Simulation summary

Q: What does MS-PBEl give for Nb2RuN (P-6m2)?
A: The unit-cell volume (Z = 1) is 53.86 Å³.

Task: estimate the r2SCAN meta-GGA result for the scandium ruthenium niobium telluride ScRu2NbTe2 (P-4m2, No. 115).
Answer: unit cell volume (Z = 1) 120.1 Å³

Q: What does r2SCAN meta-GGA give for ZnAl2As4 (Pna21)?
A: The cell volume is 648.8 Å³, the number of formula units Z is 4 and the volume per atom is 23.17 Å³.

Q: What does HSE06 hybrid DFT give for Pd5Cd intermetallic (P4/mmm, No. 123)?
A: The unit cell volume (Z = 1) is 93.98 Å³.